Calculated properties

At the DFT (PBEsol) level, A15 Mo<sub>3</sub>Sn shows a volume of the conventional unit cell of 129.8 Å³ and a number of atoms in the cell of 8. At the AM05 level, Ag<sub>3</sub>VO<sub>4</sub> (space group C2/c) shows a volume of the conventional unit cell (Z = 4) of 459.8 Å³. According to DFT (r2SCAN), Y<sub>2</sub>Rh<sub>3</sub>Zn (space group R-3m) has a volume of the conventional unit cell (hexagonal axes) of 316.8 Å³, a number of atoms in the cell of 18 and a volume per atom of 17.60 Å³. At the PET-OMAD-S (machine-learned potential) level, Hg<sub>4</sub>CdSeTe<sub>4</sub> (space group R3m) shows a volume of the conventional unit cell (hexagonal axes) of 1002 Å³, a number of formula units Z of 3 and a volume per atom of 33.39 Å³. At the hybrid DFT (HSE06) level, Ca<sub>4</sub>Ag<sub>4</sub>Bi<sub>3</sub>Sb (space group Pm) (remark: doubtful: the k-mesh, or the interpolation on it, may be too coarse) shows a volume of the conventional unit cell (Z = 1) of 316.2 Å³. According to DFT (r2SCAN), ZnSO<sub>4</sub> (space group I-4) has a volume of the conventional unit cell of 179.3 Å³ and a number of atoms in the cell of 12. At the r²SCAN+D3(BJ)-ATM level, Pd<sub>2</sub>Ga<sub>2</sub>Ge (space group P-3m1) shows a volume of the conventional unit cell of 81.64 Å³ and a number of atoms in the cell of 5. According to SG4, inverse perovskite Ti<sub>3</sub>InN has a volume of the conventional unit cell (5 atoms) of 71.61 Å³. According to BEEF-vdW, roquesite (CuInS<sub>2</sub>) has a volume of the conventional unit cell of 357.4 Å³ and a number of formula units Z of 4. According to BLYP, CdZnS<sub>2</sub> (space group P-4m2) has a volume of the conventional unit cell of 96.99 Å³, a number of formula units Z of 1 and a volume per atom of 24.25 Å³. According to DFT (r2SCAN), Na<sub>3</sub>Ir<sub>4</sub>As<sub>4</sub> (space group I-43m) has a volume of the conventional unit cell (Z = 2) of 424.8 Å³ and a volume per atom of 19.31 Å³. At the rVV10 level, C<sub>4</sub>H<sub>12</sub>Si (space group Pnma) shows a volume of the conventional unit cell of 612.8 Å³ and a number of atoms in the cell of 68.